Formula & Space group & Method & Magnetic moment per formula unit [μB] \\
\hline
Ti2V3P3 & P63/mcm & r²SCAN & 0.00 \\